formula  space group  functional  result
MgZnTe2  R3m, No. 160  r2SCAN meta-GGA  volume of the unit cell (hexagonal axes, 12 atoms) 373.2 Å³; volume per atom 31.10 Å³
Ge2Sn9C  P3m1, No. 156  PET-MAD-S 1.6 (machine-learned potential)  unit cell volume (Z = 1) 360.0 Å³; volume per atom 30.00 Å³
AgAuHg  Ama2  r²SCAN+rVV10  conventional cell volume (Z = 4) 219.7 Å³
Li5MgSbTe2  P-3m1, No. 164  r²SCAN+rVV10  unit cell volume (Z = 2) 419.4 Å³
Sc3AlN2  P6_3/mmc, No. 194  r²SCAN+rVV10  unit cell volume 173.3 Å³; number of atoms in the cell 12; volume per atom 14.44 Å³
zinc-blende AlAs  F-43m  GFN1-xTB (tight binding)  unit cell volume (8 atoms) 173.6 Å³
Ti5Nb2N7  C2/m, No. 12  r2SCAN meta-GGA  unit cell volume 276.1 Å³; number of atoms in the cell 28
Rb2NiTe2  Immm  MACE-MPA-0 (machine-learned potential)  volume of the unit cell (Z = 2) 348.9 Å³